Computed values

LaPt$_{5}$Al$_{2}$ in I4/mmm by HSE => lowest zone-center optical phonon frequency (negative if imaginary) 66.12 1/cm